First-principles data

Within PET-OMAD-S (machine-learned potential), an AlW(110) slab (Fd-3m, cubic) (8.8 Å thick) is found to have a surface energy of 2.25 J/m².
Within r²SCAN+rVV10, Nb2TiSe6 (C2/m, monoclinic) is found to have a nearest neighbours (Ti–Se) of 2.55 Å and a nearest neighbours (Nb–Se) of 2.59 Å.
ordered Ba0.5Sr0.5Si2 (F-43m, cubic) was studied in HSE06, where its calculated band gap equals 0.57 eV.
a film of Mg2La on β-Ga2O3(001) was studied in r²SCAN with HSE06 band edges (remark: this method failed its lab check), where its electron barrier equals -0.13 eV and its hole barrier equals 4.32 eV.
SrAlF6 (Fm-3m) was studied in r²SCAN, where its colour CIELAB (L*) equals 12, its colour CIELAB (a*) equals 2, its colour CIELAB (b*) equals -21 and its colour CIELAB (C*) equals 21.
The (100) surface of InGaAs2 (P-4m2) (14.5 Å film) was studied in HSE06, where its calculated band gap equals 1.18 eV. When bulk Ga0.5In0.5As (alloy, F-43m) is measured, the band gap is 0.81 eV.
Within r²SCAN, Mg2BO3F (Pnma, orthorhombic) (absolute temperature 300 K) is found to have a cubic forces at classical thermal displacements percent of harmonic of 14, a four phonon percent of heat carrying phonons scattering of 7 and a tunnelling percent of conductivity of 8.
RhMn3N (Amm2, orthorhombic) was studied in r²SCAN, where its bulk modulus equals 135 GPa.
MnNa2S2 (Ibam, orthorhombic) (fixed Na2CoS2 cell) was studied in PBEsol, where its bulk modulus equals 42 GPa.
Within r²SCAN, IrCoSi (Pnma, orthorhombic) is found to have a plasma frequency of 3.42 eV, a rms Fermi velocity of 3.38 ×10⁵ m/s, a resistivity times mean free path of 16.2 ×10⁻¹⁶ Ω m², a lowest plasma frequency of 3.11 eV, a highest plasma frequency of 3.79 eV and a resistivity times mean free path along best axis of 13.6 ×10⁻¹⁶ Ω m².
AlSiP3 (Pnma, orthorhombic) was studied in r²SCAN, where its hole mass (along c) equals 0.32 m_e, its hole mass (along a) equals 0.33 m_e and its hole mass (along b) equals 4.5 m_e.
Sr2BaSb2 (P-3m1, trigonal) was studied in HSE06, where its calculated band gap equals 1.65 eV.